With r²SCAN, we obtain for MgAl2O4 (P3m1) a largest shear thickness coupling k2 of 0.1 %, a largest clamped film e31f of 0.13 C/m² and a largest harvesting figure of 0.23 GPa.
With rev-vdW-DF2, we obtain for Pb4S2SeTe (P4mm) (+4.5% uniaxial strain along [100], other dimensions held) an energy relative to the unstrained cell of 13.80 meV/atom and a uniaxial stress, positive in tension of 3.082 GPa.
With r²SCAN, we obtain for MgIr6P4 (P-6m2) a volume of 14 Å³ per atom.
With r2SCAN with HSE06 band edges, we obtain for a Pd antisite on the Nb site in Nb2Pd3Se8 (Pbam) a zero phonon line (hole capture at charge -1) of 0.73 eV, a relaxation energy (hole capture at charge -1) of 0.09 eV, a mean phonon energy (hole capture at charge -1) of 12 meV, a lower bound on the Huang Rhys factor (hole capture at charge -1) of 7.8, a classical barrier to nonradiative capture (hole capture at charge -1) of 1.11 eV and an emission peak if radiative (hole capture at charge -1) of 0.64 eV.
With r²SCAN, we obtain for Ni4Sb12Sr (Im-3) a mean Bader charge (Sr) of 1.39 e, a mean Bader charge (Ni) of -0.23 e and a mean Bader charge (Sb) of -0.04 e.
Calculations on Fe vacancy in marcasite-type FeSe2 (Pnnm) with r2SCAN with HSE06 band edges (remark: further charges may be stable) yield a zero phonon line (electron capture at charge 0) of 0.85 eV, a relaxation energy (electron capture at charge 0) of 0.12 eV, a mean phonon energy (electron capture at charge 0) of 32 meV, a lower bound on the Huang Rhys factor (electron capture at charge 0) of 3.7, a classical barrier to nonradiative capture (electron capture at charge 0) of 1.10 eV and an emission peak if radiative (electron capture at charge 0) of 0.73 eV.
Calculations on RuV4W (Cmmm) (-3% (001) biaxial strain) with GGA-PBEsol yield a lowest optical phonon at the zone centre (negative if imaginary) of 180.6 cm⁻¹.
With r2SCAN+U+rVV10, we obtain for Br6RbV2 (C2/m) a mean Bader basin volume (Rb) of 29.2 Å³, a mean Bader basin volume (V) of 11.1 Å³ and a mean Bader basin volume (Br) of 36.9 Å³.
Calculations on Sr3Pd20Ge6 (Fm-3m) with r²SCAN yield a reflectance (450 nm) of 48 %, a reflectance (550 nm) of 48 %, a reflectance (633 nm) of 57 % and a reflectance (650 nm) of 58 %.
Calculations on a substitutional C impurity at the P site in OPYZn (R-3m) (at the defect's most favorable μ limit) with r2SCAN with HSE06 band edges yield a formation energy with Fermi level in mid gap of 1.42 eV.
With r2SCAN + spin-orbit coupling, we obtain for CdCs2H6Ni (Fm-3m) a valence spin splitting of 0.00 meV, a valence spin splitting coefficient α of 0.00 eV Å, a conduction spin splitting of 0.00 meV and a conduction spin splitting coefficient α of 0.00 eV Å.
Calculations on Cl6LaNd (P-6) with r2SCAN+rVV10 yield a hole mass (in the ab plane) of 3.5 m_e and a hole mass (along c) of 1.8 m_e.
With r2SCAN with HSE06 band edges, we obtain for interstitial Lu in Lu2O6W (P2/c) a unpaired electrons (charge +3) of 0.00 and a unpaired electrons (charge +2) of 1.
Calculations on ScZr5Ga3 (P63/mcm) with r²SCAN yield a states at the Fermi level per eV per atom of its element (Sc 3d) of 0.62, a states at the Fermi level per eV per atom of its element (Zr 4d) of 1.07, a states at the Fermi level per eV per atom of its element (Ga 4s) of 0.021 and a states at the Fermi level per eV per atom of its element (Ga 4p) of 0.19.
With r2SCAN+rVV10, we obtain for the Fm-3m Au(100)/Fm-3m NaBr(100) interface a shortest distance across of 3.24 Å and an interface dipole of 0.961 eV.
With anisotropic Eliashberg theory in r2SCAN, we obtain for rock-salt LaS (Fm-3m) a superconducting temperature by anisotropic Eliashberg theory in r2SCAN, with any correction for spin-orbit coupling of 0.4 K.
With r2SCAN+rVV10+SOC, we obtain for Cl substituting for Te (site 1 of 3) in TiSn3S4Te4 (Cm) (1 in 8) a substitution energy of -1.6 eV.
With r²SCAN, we obtain for CaAgPb (P-6m2) a bulk modulus of 48 GPa.
Calculations on half-Heusler AsCoZr (for T = 300 K) with r²SCAN yield a cubic forces at classical thermal displacements percent of harmonic of 11, a four phonon percent of heat carrying phonons scattering of 8 and a tunnelling percent of conductivity of 1.
With HSE, we obtain for NTaV3 (Pm-3m) a lowest optical phonon at the zone centre (negative if imaginary) of 172.9 cm⁻¹.
With r2SCAN+rVV10, we obtain for the Fm-3m NiSi2(111)/Fd-3m Si(111) interface a shortest distance across of 2.34 Å.
With r2SCAN+rVV10, we obtain for Be2CuGaTe4 (I-42m) a mean Bader basin volume (Cu) of 16.5 Å³, a mean Bader basin volume (Be) of 3.2 Å³, a mean Bader basin volume (Ga) of 17.4 Å³ and a mean Bader basin volume (Te) of 39.1 Å³.
With r²SCAN, we obtain for a neutral Ge vacancy in Ge3O8Zn2 (P4332) (Ge-rich regime) a change of net moment of 0.0 μB.
With PBEsol+DMFT, we obtain for BaNb5O8 (P4/m) a largest lasting moment of a d shell in the paramagnet of 0.076 μB and a largest instantaneous moment of a d shell of 1.541 μB.
With PET-OMAD-S (machine-learned potential), we obtain for Pt8TaV (Cmmm) a formation energy of -0.3 eV per atom.
With r2SCAN+rVV10, we obtain for ordered KNa0.5Li0.5Te (Ibam) a field gradient Vzz (Te) of 3.28 ×10²¹ V/m² and a field gradient's asymmetry (Te) of 0.24.
With r²SCAN, we obtain for CoNi2Sr (R-3m) a reflectance (450 nm) of 49 %, a reflectance (550 nm) of 50 %, a reflectance (633 nm) of 50 % and a reflectance (650 nm) of 51 %.
With r²SCAN, we obtain for Cs2Na2PoTe (Imma) a formation energy of -1.2 eV per atom.
Calculations on a (11-21)-oriented AuInNd surface (P-62m) (outermost layer AuIn, subsurface Nd and, on the other side, outermost layer 2 Au, subsurface 2 Nd) with r²SCAN yield a mean surface energy of 1.01 J/m² and a mean tensile surface stress averaged over directions of 1.2 N/m.
With SevenNet-0 (machine-learned potential), we obtain for Sc4RhNi2Zn (R-3m) a formation energy of -0.6 eV per atom.
With r2SCAN+U, we obtain for F6SrW (R-3) a mean Bader charge (Sr) of 1.77 e, a mean Bader charge (W) of 2.77 e and a mean Bader charge (F) of -0.76 e.
With GGA-PBEsol, we obtain for LiRh4Ru7 (P-6m2) a bulk modulus of 246 GPa.